Calculated properties

With GGA-PBE, we obtain for orthorhombic CuMgO2 (No. 38) a unit-cell volume of 89.43 Å³, a number of atoms in the cell of 8 and a volume per atom of 11.18 Å³. With r²SCAN, we obtain for monoclinic CuFe3Co (No. 10) a conventional cell volume of 117.1 Å³ and a number of atoms in the cell of 10. Calculations on LaRu2Ga2B (P4/mmm) with r²SCAN yield a unit cell volume of 99.48 Å³ and a number of formula units Z of 1. With GGA-PBEsol, we obtain for orthorhombic Zn2AgZr (No. 63) a cell volume V of 265.3 Å³, a number of formula units Z of 4 and a volume per atom of 16.58 Å³. With GGA-PBE, we obtain for orthorhombic GaIn4P5 (No. 44) a unit cell volume of 508.6 Å³ and a number of formula units Z of 2. With HSE, we obtain for tetragonal TlNa2PSe4 (No. 121) a cell volume of 461.4 Å³ and a number of formula units Z of 2. With SevenNet-l3i5 (machine-learned potential), we obtain for MgCrO4 (Cmcm) a cell volume of 305.9 Å³ and a number of formula units Z of 4. Calculations on tetragonal TaSrN2 (No. 129) with r²SCAN yield a unit-cell volume (8 atoms) of 126.8 Å³. Calculations on AgPd2Bi (P4/mmm) with GGA-PBEsol yield a cell volume (4 atoms) of 71.32 Å³. With GGA-PBEsol, we obtain for VMo2CrN4 (P-6m2) a unit-cell volume (8 atoms) of 71.56 Å³. With revTPSS, we obtain for tetragonal Al2Ag2Y (No. 139) a unit-cell volume of 197.1 Å³, a number of formula units Z of 2 and a volume per atom of 19.71 Å³. Calculations on LiPaN2 (I41/amd) with r²SCAN yield a volume of the unit cell (Z = 4) of 222.7 Å³.